| Crystal | Space group | Functional | Result |
|---|---|---|---|
| rhombohedral Al5 B2 P7 | R3m | PBEsol | unit-cell volume (hexagonal axes) 752.2 Å³; number of atoms in the cell 42; volume per atom 17.91 Å³ |
| MnFe4PdNi2 | Pmmm | MACE-MPA-0 (machine-learned potential) | unit-cell volume 97.76 Å³; number of formula units Z 1 |
| L12 Cu3Ag | - | PET-MAD-S 1.6 (machine-learned potential) | unit-cell volume 51.92 Å³; number of atoms in the cell 4 |
| rhombohedral Ca4 H1 I1 N2 | R-3m | r²SCAN+rVV10 | cell volume (hexagonal axes) 457.4 Å³; number of formula units Z 3 |